Simulation summary

| formula | functional | phonon-induced electrical resistivity parallel to the basal plane at 300 K [μΩ-cm] | phonon-limited resistivity along the c axis at 300 K [μΩ-cm] | λep | electron mean free path at 300 K [nm] | measured |
|---|---|---|---|---|---|---|
| hexagonal close-packed Mg | PBEsol | 3.986 | 3.538 | 0.242 | 25.86 | resistivity 4.48 μΩ cm (hcp, in the basal plane, 298 K), resistivity 3.9 μΩ cm (hcp, along c, 293 K), electron–phonon coupling constant 0.35 (recommended thermodynamic lambda) |